DFT results

Pd2Au2In in C2/m by r2SCAN → number of electrons in occupied 4d states per Pd atom 9.4, DOS-weighted average of E − E_F over occupied Pd 4d states -2.55 eV, number of electrons in occupied 5d states per Au atom 9.7, DOS-weighted average of E − E_F over occupied Au 5d states -4.63 eV, number of electrons in occupied 5s states per In atom 1.2, DOS-weighted average of E − E_F over occupied In 5s states -6.59 eV
Mg3Si2 in P43212 by r2SCAN → theoretical VBM–CBM gap 0.00 eV